Crystal	Symmetry	Theory	Electrons per atom (filled shells, Ga 4p)	Band centre from the Fermi level (filled shells, Ga 4p) [eV]
Ga2InPtLa	P4/nmm	r2SCAN	2.1	-3.07